r2SCAN run on hexagonal silver nickel oxide Ag3Ni2O6 (P63/mcm, No. 193) finished: crystallographic density D_x = 6.97 g/cm^3, energy relative to competing phases = 127 meV per atom, cohesive energy of the solid = 3.67 eV/atom, DOS at the Fermi level = 0.50 per eV per atom